Simulation summary

PET-OMat-S (machine-learned potential) gives Ag4 Au1 Bi2 Cu1 Te8 in I-4m2 a cell volume per atom of 29 Å³ per atom.
r²SCAN gives Ag1 Al2 Zn1 in C2/m a cell volume per atom of 16 Å³ per atom.